{"formula": "Cu2Mg2Ba3As4", "sg": "P-3m1, trigonal", "xc": "HISS", "volume of the unit cell (11 atoms) [Å³]": 285.3, "volume per atom [Å³]": 25.94}
{"formula": "t-zirconium(IV) oxide", "xc": "DFT (PBE)", "cell volume V [Å³]": 69.30, "number of formula units Z": 2}